First-principles data

When WMn₃Pd₁₂ (P4/mmm) is calculated with r²SCAN, the 5d-projected local density of states at the Fermi level per eV per tungsten atom is 0.98, the 3d-projected local density of states at the Fermi level per eV per manganese atom is 0.17 and the 4d-projected local density of states at the Fermi level per eV per palladium atom is 0.46.
We ran r²SCAN on La₃Y₃Au₄ (Amm2) and found that its Fermi-level DOS including spin-orbit effects is 0.94 per eV per atom.